1. Cd2ZnSe3 [Cmc21]: HSE06 net magnetic moment 0.00 μB/formula unit